DFT results

At the optPBE-vdW level, alpha-molybdenum monoboride shows a unit cell volume of 168.2 Å³, a number of atoms in the cell of 16 and a volume per atom of 10.51 Å³. According to r²SCAN, Nb8Tl (space group Fmmm) has a volume of the unit cell (36 atoms) of 666.0 Å³.